With DD-r2SCANH, we obtain for LiTlCl2 in #63 (in the unit cell of LiTlBr2) a theoretical smallest direct gap of 6.326 eV. With r2SCAN, we obtain for Pd5Au5Zn2 in #12 a colour CIELAB (L*) of 80, a colour CIELAB (a*) of 1, a colour CIELAB (b*) of 5 and a colour CIELAB (C*) of 5. Calculations on WGeSi in #189 with r2SCAN yield a density of states within about 0.2 eV of the Fermi level of 0.531 states/eV per atom. With r2SCAN, we obtain for Y3Co3In in #63 a mean Bader charge (Y) of 1.49 e, a mean Bader charge (Co) of -1.24 e and a mean Bader charge (In) of -0.75 e.